| crystal | space group | method | saturation magnetization [T] | spin polarization at EF [%] |
|---|---|---|---|---|
| Cr5S8Sr | Cm | r²SCAN | 0.18 | 96 |